First-principles data

At the DFT-r2SCAN level, a random solid solution of Hf0.625Zr0.375O2 (space group P2_1/c) shows an E_mix of 0.5 meV atom⁻¹, an alloy interaction parameter of 0.006 eV per shared site, a density of 8.46 g/cm^3 and a relative volume of mixing ΔV_mix/V_Vegard of 0.0 %.

At the DFT-r2SCAN level, a random solid solution of GaN0.073As0.927 (space group F-43m) shows an E_mix of 58.7 meV atom⁻¹, an alloy interaction parameter of 1.742 eV per shared site, a density of 5.36 g/cm^3 and a relative volume of mixing ΔV_mix/V_Vegard of -0.1 %.